Calculations on Ga$_{3}$AlN$_{4}$ (Cm, #8) with GFN1-xTB (tight binding) yield a unit cell volume (16 atoms) of 204.8 Å³ and a volume per atom of 12.80 Å³.

Calculations on Ba$_{4}$NI$_{4}$F (I222, #23) with r2SCAN+rVV10 yield a unit cell volume (Z = 2) of 722.6 Å³ and a volume per atom of 36.13 Å³.

Calculations on AgCu$_{2}$Sn$_{4}$ (C2/m, #12) with PET-OMat-S (machine-learned potential) yield a unit cell volume of 303.2 Å³, a number of formula units Z of 2 and a volume per atom of 21.66 Å³.

Calculations on BaAu3GaS4 (Pna21) with r2SCAN meta-GGA yield a unit cell volume of 927.4 Å³ and a number of formula units Z of 4.

Calculations on Nb$_{5}$Fe (P4/mmm, #123) with r2SCAN meta-GGA yield a unit cell volume of 101.4 Å³ and a number of formula units Z of 1.

With r2SCAN meta-GGA, we obtain for Ag$_{2}$Te$_{4}$O$_{11}$ (P$\bar{1}$, #2) a unit cell volume (Z = 2) of 449.5 Å³.

Calculations on In$_{3}$Te$_{4}$ (R$\bar{3}$m, #166) with r2SCAN+D3(BJ) yield a unit cell volume (hexagonal axes) of 651.4 Å³ and a number of atoms in the cell of 21.

Calculations on MnRhGe (Pnma) with r2SCAN meta-GGA yield a unit cell volume (Z = 4) of 178.6 Å³ and a volume per atom of 14.88 Å³.

Calculations on BaPbTa$_{15}$O$_{32}$ (R3, #146) with MACE-MPA-0 (machine-learned potential) yield a unit cell volume (hexagonal axes) of 1917 Å³ and a number of atoms in the cell of 147.

With r2SCAN meta-GGA, we obtain for TaCrC (R$\bar{3}$m, #166) a unit cell volume (hexagonal axes, Z = 6) of 224.3 Å³.

Calculations on NaGaF4 (R-3m) with GGA-PBEsol yield a unit cell volume (hexagonal axes, 18 atoms) of 200.8 Å³.

Calculations on MnP-type molybdenum monoarsenide with PET-OMAD-S (machine-learned potential) yield a unit cell volume of 127.2 Å³, a number of formula units Z of 4 and a volume per atom of 15.90 Å³.

Calculations on LaAg$_{3}$Cl$_{6}$ (R$\bar{3}$, #148) with r2SCAN+rVV10 yield a unit cell volume (hexagonal axes) of 782.4 Å³ and a number of atoms in the cell of 30.

With r2SCAN+rVV10, we obtain for GaSiSe (R$\bar{3}$m, #166) a unit cell volume (hexagonal axes) of 414.7 Å³ and a number of atoms in the cell of 18.

Calculations on spinel Sc$_{2}$CdSe$_{4}$ with GGA-PBEsol yield a unit cell volume (56 atoms) of 1393 Å³.

With GGA-PBEsol, we obtain for RbBeCl$_{3}$ (Cmc2$_{1}$, #36) a unit cell volume (20 atoms) of 525.9 Å³.

With SevenNet-l3i5 (machine-learned potential), we obtain for Zr$_{4}$GeO$_{10}$ (R$\bar{3}$m, #166) a unit cell volume (hexagonal axes) of 494.9 Å³ and a number of atoms in the cell of 45.

With r2SCAN meta-GGA, we obtain for NiPd$_{5}$Au$_{6}$ (Immm, #71) a unit cell volume (Z = 2) of 381.8 Å³.

Calculations on W$_{2}$MoN$_{3}$ (P$\bar{6}$2m, #189) with r2SCAN meta-GGA yield a unit cell volume (Z = 1) of 60.90 Å³ and a volume per atom of 10.15 Å³.

With PET-MAD-S 1.6 (machine-learned potential), we obtain for Cu$_{4}$Zn$_{2}$Sn$_{2}$Se$_{3}$STe$_{4}$ (Cm, #8) a unit cell volume of 813.6 Å³, a number of formula units Z of 2 and a volume per atom of 25.43 Å³.

With r2SCAN meta-GGA, we obtain for Rh2Ir2Pt2Al7 (R-3m) a unit cell volume (hexagonal axes, 39 atoms) of 557.7 Å³.

Calculations on WO2 (R3m) with r2SCAN+rVV10 yield a unit cell volume (hexagonal axes) of 101.6 Å³ and a number of formula units Z of 3.

Calculations on KSc$_{2}$InTe$_{4}$ (R$\bar{3}$m, #166) with HSEsol yield a unit cell volume (hexagonal axes) of 733.9 Å³ and a number of formula units Z of 3.

Calculations on In2TeSe (P-6m2) with r2SCAN meta-GGA yield a unit cell volume of 271.9 Å³ and a number of atoms in the cell of 8.